Computed values

| Crystal | Space group | Functional | Result |
|---|---|---|---|
| Fe₃As | Pm-3n | r²SCAN | conventional cell volume 98.96 Å³; number of formula units Z 2 |
| Cs₂Ag₂PdTe₃ | P2₁/m | r²SCAN+rVV10 | conventional cell volume (Z = 2) 509.8 Å³ |
| Nb₁₀Mo | C2/m | PBEsol | conventional cell volume (Z = 2) 379.9 Å³; volume per atom 17.27 Å³ |
| ordered InP₀.₅Sb₀.₅ | R3m | r²SCAN | conventional cell volume (hexagonal axes, 12 atoms) 363.9 Å³ |
| Pb₂SnNb₃O₉ | Cmmm | r²SCAN | conventional cell volume (30 atoms) 399.4 Å³ |
| Li₂Mo₃Ir₁₅ | P2/m | r²SCAN | conventional cell volume 281.8 Å³; number of formula units Z 1; volume per atom 14.09 Å³ |
| zinc telluride | F-43m | bond-order (force field) | conventional cell volume 219.1 Å³; number of atoms in the cell 8 |
| Mn₂RuIn | F-43m | PBEsol | conventional cell volume 229.8 Å³; number of atoms in the cell 16; volume per atom 14.36 Å³ |
| cesium lead chloride | Amm2 | PET-OMat-S (machine-learned potential) | conventional cell volume 735.0 Å³; number of atoms in the cell 20 |
| SrPb₃ | R-3m | WC | conventional cell volume (hexagonal axes) 1117 Å³; number of formula units Z 9 |
| Ba₂PTaO₆ | P4/mmm | LDA | conventional cell volume 130.6 Å³; number of formula units Z 1; volume per atom 13.06 Å³ |
| θ-iron carbide | - | r²SCAN | conventional cell volume (Z = 4) 154.4 Å³ |
| Al₂PN | R3m | PET-OMAD-S (machine-learned potential) | conventional cell volume (hexagonal axes) 179.4 Å³; number of atoms in the cell 12; volume per atom 14.95 Å³ |
| MnP-type nickel monosilicide | - | PET-MAD-S 1.6 (machine-learned potential) | conventional cell volume (8 atoms) 95.49 Å³; volume per atom 11.94 Å³ |
| KSr2NpO5 | Immm | r²SCAN+U | conventional cell volume (Z = 2) 319.9 Å³ |
| Mn₃Sc₄Cr₂O₁₂ | I4₁/amd | r²SCAN | conventional cell volume (84 atoms) 980.3 Å³ |